First-principles data

At the r2SCAN+D4 level, W26S53 (Pm) shows a theoretical band gap of the free-standing monolayer of 0.90 eV.